Calculated properties

## orthorhombic CuAlHfS4 [Imma, No. 74]
r2SCAN results
vibrational entropy (50 K): 19.6 J/(mol K)
vibrational entropy (100 K): 60.9 J/(mol K)
vibrational entropy (200 K): 139.3 J/(mol K)
vibrational entropy (298 K): 198.8 J/(mol K)
vibrational entropy (600 K): 313.6 J/(mol K)
vibrational entropy (1000 K): 401.1 J/(mol K)

## Zn3WN4 [I-42m]
r2SCAN results
vibrational entropy (50 K): 11.2 J/(mol K)
vibrational entropy (100 K): 44.8 J/(mol K)
vibrational entropy (200 K): 110.4 J/(mol K)
vibrational entropy (298 K): 164.8 J/(mol K)
vibrational entropy (600 K): 282.4 J/(mol K)
vibrational entropy (1000 K): 379.2 J/(mol K)